First-principles data

[r2SCAN meta-GGA] Sr-Ca-Ag compound Sr3Ca4Ag4 (No. 71): ε_2^inter(3 eV) = 2.8, ε_2^inter(5 eV) = 2.4
[r²SCAN+rVV10] K2Mg2SbAs (P4mm): valence-band separation E_v1 − E_v2 = 0.00 eV
[DFT (PBEsol)] TiSn2TaO6 (Fm-3m) (remark: without LO-TO splitting): highest optical phonon frequency at Γ = 803 cm^-1
[r2SCAN meta-GGA] beta-potassium silanide (No. 62): V_zz(K) = -0.44 ×10²¹ V/m², (V_xx − V_yy)/V_zz at the K site = 0.31, absolute value of eQV_zz/h at the potassium nucleus = 0.646 MHz, highest K NQR frequency = 0.328 MHz, V_zz(Si) = -6.37 ×10²¹ V/m², (V_xx − V_yy)/V_zz at the Si site = 0.11
[r2SCAN meta-GGA] rubidium sodium oxide (RbNaO) (No. 129), (101) face, Rb termination above Na, from the bulk band edges: surface ionization energy = 2.03 eV
[DFT-LDA] beryllium oxide (No. 216): calculated min. direct gap = 7.545 eV; vs experiment: BeO (P63mc): band gap 10.6 eV
[r2SCAN meta-GGA] iron gallium silicide (Fe6GaSi) (No. 123): volume-specific absorption cross-section σ_abs/V of a small sphere in H₂O (400–700 nm) = 15 μm²/μm³, volume-specific absorption cross-section σ_abs/V of a small sphere in H₂O (700–1350 nm) = 3.6 μm²/μm³
[r2SCAN meta-GGA] alpha-yttrium fluorosulfide (No. 129), (101) face, S termination above F, from the bulk band edges: surface ionization energy = 6.46 eV